| Formula | Space group | Functional | Valence band edge splitting ΔEv between spin channels [eV] | CBM offset between the two spin channels [eV] |
|---|---|---|---|---|
| AgMnV2O7 | C2 | r2SCAN+U | 0.07 | 1.12 |
| SrNpZrO6 | P-31c | r2SCAN+U | 0.30 | 0.12 |
| monoclinic Cu₃Mn₅Cl₁₆ | Cm, monoclinic | r2SCAN+U | 0.15 | 0.03 |
| triclinic MgTi₂O₄ | P1, triclinic | r2SCAN+U | 0.05 | 0.15 |
| monoclinic Cs₂CrPu₃O₁₂ | C2/m, monoclinic | r2SCAN+U | 0.60 | 0.50 |
| CaU(PO4)2 | Pnma | r2SCAN+U | 1.52 | 1.01 |
| orthorhombic Cu(SO₂)₂(PF₆)₂ | Fdd2, orthorhombic | r2SCAN | 0.53 | 1.45 |
| trigonal Rb₃Li₂UBr₉ | P3̄m1, trigonal | r2SCAN+U | 0.16 | 1.03 |
| Mn5OF11 | P1 | r2SCAN+U | 2.42 | 2.28 |
| monoclinic K₃MoF₈ | C2/c, monoclinic | r2SCAN+U | 1.57 | 0.30 |
| CsTiSnBr6 | C2 | r2SCAN+U+rVV10 | 0.24 | 0.68 |
| monoclinic CsLiPuCl₅ | C2/c, monoclinic | r2SCAN+U | 1.81 | 1.67 |
| orthorhombic RaPuS₃ | Pnma, orthorhombic | r2SCAN+rVV10 | 0.43 | 1.19 |
| monoclinic Ba₃Eu₂MoO₉ | C2/m, monoclinic | r2SCAN | 1.35 | 1.05 |
| cubic CuFeF₆ | Fm3̄m, cubic | r2SCAN+U | 0.36 | 2.39 |
| tetragonal NiCoCrO₄ | P4₁22, tetragonal | r2SCAN+U | 1.23 | 2.67 |